With GW (G0W0 from r2SCAN), we obtain for NOBr [Pnma] a theoretical E_g of 2.45 eV.

Calculations on a tetragonal BaNb4O6(001)/B1 MgO(100) stack with r2SCAN+rVV10 (remark: this method failed a lab check: work of separation) yield a work of separation W_sep of 2.00 J m⁻².